Simulation summary

Formula, Symmetry, Method, Result
MgTe₂O₅, No. 133, HSEsol, conventional cell volume (64 atoms) 921.6 Å³
IrB, P-6m2, PET-OMat-S (machine-learned potential), conventional cell volume 21.87 Å³; number of formula units Z 1
beta-K₂CO₃, -, r2SCAN, conventional cell volume (Z = 4) 372.2 Å³
barium gold silicide (BaAu₃Si₂), No. 12, r2SCAN, conventional cell volume 270.0 Å³; number of atoms in the cell 12